First-principles data

Compound, Symmetry, Theory, Result
GaPd2Y, "R-3m, No. 166", DFT-r2SCAN, interband imaginary permittivity ε″ at 0.5 eV 51; interband imaginary permittivity ε″ at 0.75 eV 17; interband imaginary permittivity ε″ at 1 eV 8.2; interband imaginary permittivity ε″ at 1.25 eV 6.6; interband imaginary permittivity ε″ at 1.5 eV 8.1; interband imaginary permittivity ε″ at 2 eV 9.0
SrIrGa, C2/m, DFT-r2SCAN, interband imaginary permittivity ε″ at 3 eV 11; interband imaginary permittivity ε″ at 5 eV 5.3
BiSnInSr, "Pmmm, No. 47", r²SCAN+rVV10, interband imaginary permittivity ε″ at 3 eV 6.9; interband imaginary permittivity ε″ at 5 eV 4.9
Pd9Ti2Te, "P4/mmm, No. 123", DFT-r2SCAN, interband imaginary permittivity ε″ at 3 eV 22; interband imaginary permittivity ε″ at 5 eV 6.5
In6Au2Pt, "Immm, No. 71", DFT-r2SCAN, interband imaginary permittivity ε″ at 3 eV 9.4; interband imaginary permittivity ε″ at 5 eV 4.4
Ga2YSi, "P4/mmm, No. 123", DFT-r2SCAN, interband imaginary permittivity ε″ at 0.5 eV 84; interband imaginary permittivity ε″ at 0.75 eV 81; interband imaginary permittivity ε″ at 1 eV 45; interband imaginary permittivity ε″ at 1.25 eV 27; interband imaginary permittivity ε″ at 1.5 eV 24; interband imaginary permittivity ε″ at 2 eV 25
PdPrSb2, "P4/nmm, No. 129", r²SCAN+rVV10, interband imaginary permittivity ε″ at 0.5 eV 94; interband imaginary permittivity ε″ at 0.75 eV 47; interband imaginary permittivity ε″ at 1 eV 35; interband imaginary permittivity ε″ at 1.25 eV 25; interband imaginary permittivity ε″ at 1.5 eV 15; interband imaginary permittivity ε″ at 2 eV 10
pyrite-type PdS2, Pa-3, DFT-r2SCAN, interband imaginary permittivity ε″ at 3 eV 8.1; interband imaginary permittivity ε″ at 5 eV 2.6
La3Cu4P4F2, I4/mmm, DFT-r2SCAN, interband imaginary permittivity ε″ at 0.5 eV 13; interband imaginary permittivity ε″ at 0.75 eV 13; interband imaginary permittivity ε″ at 1 eV 5.5; interband imaginary permittivity ε″ at 1.25 eV 6.9; interband imaginary permittivity ε″ at 1.5 eV 10; interband imaginary permittivity ε″ at 2 eV 15
FeCoAlB2, Amm2, DFT-r2SCAN, interband imaginary permittivity ε″ at 3 eV 12; interband imaginary permittivity ε″ at 5 eV 11
Ta6RhPt, Pm-3, DFT-r2SCAN, interband imaginary permittivity ε″ at 0.5 eV 93; interband imaginary permittivity ε″ at 0.75 eV 66; interband imaginary permittivity ε″ at 1 eV 48; interband imaginary permittivity ε″ at 1.25 eV 43; interband imaginary permittivity ε″ at 1.5 eV 42; interband imaginary permittivity ε″ at 2 eV 37
YScGe, P-62m, DFT-r2SCAN, interband imaginary permittivity ε″ at 3 eV 12; interband imaginary permittivity ε″ at 5 eV 7.8
MgHfIrGa, F-43m, DFT-r2SCAN, interband imaginary permittivity ε″ at 3 eV 13; interband imaginary permittivity ε″ at 5 eV 15
In6GaSn2, C2/m, DFT-r2SCAN, interband imaginary permittivity ε″ at 0.5 eV 195; interband imaginary permittivity ε″ at 0.75 eV 119; interband imaginary permittivity ε″ at 1 eV 83; interband imaginary permittivity ε″ at 1.25 eV 59; interband imaginary permittivity ε″ at 1.5 eV 41; interband imaginary permittivity ε″ at 2 eV 20
AuLaSb, "P3m1, No. 156", r²SCAN+rVV10, interband imaginary permittivity ε″ at 0.5 eV 0.00; interband imaginary permittivity ε″ at 0.75 eV 0.47; interband imaginary permittivity ε″ at 1 eV 13; interband imaginary permittivity ε″ at 1.25 eV 15; interband imaginary permittivity ε″ at 1.5 eV 20; interband imaginary permittivity ε″ at 2 eV 18
LaAgAl2, Cmcm, DFT-r2SCAN, interband imaginary permittivity ε″ at 3 eV 9.4; interband imaginary permittivity ε″ at 5 eV 8.2
RhSrSi2, "R-3m, No. 166", DFT-r2SCAN, interband imaginary permittivity ε″ at 0.5 eV 51; interband imaginary permittivity ε″ at 0.75 eV 33; interband imaginary permittivity ε″ at 1 eV 16; interband imaginary permittivity ε″ at 1.25 eV 9.4; interband imaginary permittivity ε″ at 1.5 eV 7.7; interband imaginary permittivity ε″ at 2 eV 7.6
Nb3Ti, "P4/mmm, No. 123", DFT-r2SCAN, interband imaginary permittivity ε″ at 3 eV 18; interband imaginary permittivity ε″ at 5 eV 14
Hg3Li8, "R-3m, No. 166", DFT-r2SCAN, interband imaginary permittivity ε″ at 3 eV 0.74; interband imaginary permittivity ε″ at 5 eV 2.5
SmSbTe, "P4/nmm, No. 129", r²SCAN+rVV10, interband imaginary permittivity ε″ at 0.5 eV 7.1; interband imaginary permittivity ε″ at 0.75 eV 10; interband imaginary permittivity ε″ at 1 eV 9.2; interband imaginary permittivity ε″ at 1.25 eV 15; interband imaginary permittivity ε″ at 1.5 eV 8.8; interband imaginary permittivity ε″ at 2 eV 5.9
Ga4Au4Y3, "Immm, No. 71", DFT-r2SCAN, interband imaginary permittivity ε″ at 3 eV 11; interband imaginary permittivity ε″ at 5 eV 6.7
NiGe2P3, Imm2, DFT-r2SCAN, interband imaginary permittivity ε″ at 0.5 eV 27; interband imaginary permittivity ε″ at 0.75 eV 28; interband imaginary permittivity ε″ at 1 eV 10; interband imaginary permittivity ε″ at 1.25 eV 4.2; interband imaginary permittivity ε″ at 1.5 eV 6.9; interband imaginary permittivity ε″ at 2 eV 11
Zn3Ni4Sc2, "Cmce, No. 64", DFT-r2SCAN, interband imaginary permittivity ε″ at 0.5 eV 107; interband imaginary permittivity ε″ at 0.75 eV 76; interband imaginary permittivity ε″ at 1 eV 44; interband imaginary permittivity ε″ at 1.25 eV 33; interband imaginary permittivity ε″ at 1.5 eV 29; interband imaginary permittivity ε″ at 2 eV 19
Sr2Ge3Si, Fmmm, DFT-r2SCAN, interband imaginary permittivity ε″ at 0.5 eV 58; interband imaginary permittivity ε″ at 0.75 eV 49; interband imaginary permittivity ε″ at 1 eV 29; interband imaginary permittivity ε″ at 1.25 eV 23; interband imaginary permittivity ε″ at 1.5 eV 17; interband imaginary permittivity ε″ at 2 eV 11